formula, method, remark, result, experiment
Cu₂ZnGeSe₄(101) on Ag₂BaSnSe₄(001), r2SCAN+rVV10, -, work of separation per unit area 0.57 J/m²; shortest interatomic distance across the interface 2.33 Å; interfacial dipole energy 0.17 eV, -
As₂O₅(100) on SnF₃(100), r2SCAN+rVV10, -, work of separation per unit area 0.869 J/m²; shortest interatomic distance across the interface 2.02 Å; interfacial dipole energy 0.423 eV, -
P-6m2 LiPd(10-10) on P63/mmc Zr2InN(0001), r2SCAN+rVV10, -, work of separation per unit area 4.11 J/m²; shortest interatomic distance across the interface 2.68 Å; work function of the film minus that of the substrate -0.0694 eV, -
I4/mmm Ca4P2O(110) on I4mm BaSrTi2O6(110) [perovskite (100)], r2SCAN+rVV10, -, work of separation per unit area 1.49 J/m²; shortest interatomic distance across the interface 1.86 Å; interfacial dipole energy -1.88 eV, -
Nb₄O₅(101) on Sc₅Ge₃(0001), r2SCAN+rVV10, -, work of separation per unit area 3.29 J/m²; shortest interatomic distance across the interface 1.95 Å; work function of the film minus that of the substrate 1.11 eV, -
F-43m GaP(100) on I4/mmm Sr4P2O(001), r2SCAN+rVV10, -, work of separation per unit area 1.18 J/m²; shortest interatomic distance across the interface 2.33 Å; interfacial dipole energy 1.73 eV, -
Sr₂Ta₂O₇(010) on SrTiN₂(001), r2SCAN+rVV10, -, work of separation per unit area 1.08 J/m²; shortest interatomic distance across the interface 2.44 Å; interfacial dipole energy 0.586 eV, -
C2/m Gd3BiO3(100) on Imma SiB3(110), r2SCAN+rVV10, -, work of separation per unit area 2.03 J/m²; shortest interatomic distance across the interface 1.45 Å; interfacial dipole energy -1.37 eV, -
GaS(0001) on BeSe(111)A, r2SCAN+rVV10, -, work of separation per unit area 0.336 J/m²; shortest interatomic distance across the interface 2.60 Å; interfacial dipole energy -0.902 eV, -
P-4m2 AlGaAs2(112) [zincblende (110)] on Ia-3 Lu2O3(110), r2SCAN+rVV10, -, work of separation per unit area 0.86 J/m²; shortest interatomic distance across the interface 1.77 Å; interfacial dipole energy 1.26 eV, -
TiAl(101) on top of HfO₂(100) (polar orthorhombic hafnia structure), r2SCAN+rVV10, this method failed a lab check: a work of adhesion's change between two substrates, interface separation energy 2.09 J/m²; adhesion work (no more than twice the surface energy of the metal) 2.09 J/m²; angle of contact 89 degrees, -
Cu(111) on top of Al₂O₃(112̄0) (corundum structure), r2SCAN+rVV10, this method failed a lab check: a work of adhesion's change between two substrates, interface separation energy 1.09 J/m²; adhesion work (no more than twice the surface energy of the metal) 1.09 J/m²; angle of contact 114 degrees, "Cu on Al2O3 (α): work of adhesion = 0.475 J/m² (solid metal, hydrogen atmosphere, high temperature, contact angle)"